## orthorhombic Ca₃O₂(AsO₄) (space group Cmc2₁)
r2SCAN results
net moment: 0.00 μB/formula unit

## rhombohedral MgHgP₂S₆ (space group R3)
r2SCAN+rVV10 results
total magnetic moment: 0.00 μB per formula unit

## cubic intermetallic ScHfRhCo (space group F4̄3m)
HSE06 results
total magnetic moment per formula unit: 1.07 μB

## tetragonal PuOCl (plutonium oxychloride) (space group P4/nmm)
PBEsol+U+SOC results
magnetic moment: 4.60 μB/formula unit